{"formula": "Pd5In", "sg": "P4/mmm", "xc": "PBEsol", "volume of the conventional unit cell (Z = 1) [Å³]": 92.45}
{"formula": "Ca2MgInO", "sg": "P4/mmm", "xc": "SevenNet-0 (machine-learned potential)", "remark": "doubtful: it relaxed to a cell whose proportions differ from the given one's by over 8%", "unit cell volume [Å³]": 105.0, "number of formula units Z": 1}
{"formula": "Ti2SiGe", "sg": "Pmmm", "xc": "PBE", "unit cell volume [Å³]": 61.74, "number of atoms in the cell": 4, "volume per atom [Å³]": 15.44}
{"formula": "Sr3HfSn2O9", "sg": "P4/mmm", "xc": "CHGNet 0.3.0 (machine-learned potential)", "conventional cell volume [Å³]": 210.6, "number of formula units Z": 1}
{"formula": "TiSSe", "sg": "P3m1", "xc": "rev-vdW-DF2", "unit cell volume (6 atoms) [Å³]": 123.0}
{"formula": "TaVMn2", "sg": "Fm-3m", "xc": "r2SCAN", "conventional cell volume (16 atoms) [Å³]": 206.7}
{"formula": "Ba2MgAgAl4", "sg": "C2/m", "xc": "PBEsol", "unit cell volume (16 atoms) [Å³]": 438.0, "volume per atom [Å³]": 27.38}
{"formula": "In7AlAs8", "sg": "R3m", "xc": "r2SCAN", "conventional cell volume (hexagonal axes) [Å³]": 1332, "number of formula units Z": 3}
{"formula": "AgAl", "sg": "P-6m2", "xc": "r2SCAN", "volume of the conventional unit cell [Å³]": 32.82, "number of formula units Z": 1}
{"formula": "Mn2MoO5", "sg": "I41/amd", "xc": "r2SCAN+U", "unit-cell volume (32 atoms) [Å³]": 454.1}
{"formula": "tetragonal PbTiO3", "sg": "P4mm", "xc": "PET-OMat-S+D3(BJ) (machine-learned potential)", "conventional cell volume (5 atoms) [Å³]": 64.47}
{"formula": "Mg3Rh2Pt", "sg": "P-3m1", "xc": "r2SCAN", "unit-cell volume (12 atoms) [Å³]": 178.8}
{"formula": "Co", "sg": "Cmcm", "xc": "PBE", "volume of the conventional unit cell (4 atoms) [Å³]": 43.24}
{"formula": "SrIn5", "sg": "P6/mmm", "xc": "PET-MAD-S 1.6 (machine-learned potential)", "unit cell volume [Å³]": 164.1, "number of formula units Z": 1}
{"formula": "Rb2PdH4", "sg": "P42/mnm", "xc": "r2SCAN", "unit cell volume [Å³]": 294.7, "number of atoms in the cell": 14}
{"formula": "NiFe", "sg": "R-3m", "xc": "EAM (force field)", "cell volume (hexagonal axes) [Å³]": 67.43, "number of formula units Z": 3, "volume per atom [Å³]": 11.24}